DFT results

With BEEF-vdW, we obtain for NiO3Si (C2/c, #15) a magnetization M of 0.40 μ_B/atom.